We ran r²SCAN+rVV10 on LiTl2CuCl4 (Fddd) and found that its volume per atom is 24.4 Å³/atom.

We ran HSE06 on P substituting for S (site 4 of 4) in triclinic MnSb2S4 (P-1) (1 in every 16 substituted) (remark: not the ground state) and found that its theoretical largest energy gap near the Fermi level is 0.624 eV, its theoretical energy separation between the highest filled and lowest empty states is 0.000 eV, its total magnetic moment per cell is 19 μ_B and its maximum local spin moment is 4.476 μ_B. Experimentally, undoped MnSb2S4 (phase not stated) has a band gap of 1.0 eV (600 to 750 K, thermal gap, electrical conductivity).

When tetragonal Ru4Nb5Si4 (I4/m) is calculated with r²SCAN, the reflectivity at 450 nm is 54 %, the reflectivity at 550 nm is 61 %, the reflectivity at 633 nm is 61 % and the reflectivity at 650 nm is 60 %.

When inverse weberite MnVF5·2H2O is calculated with r²SCAN+U, the magnetic moment per atom is 0.00 Bohr magnetons per atom.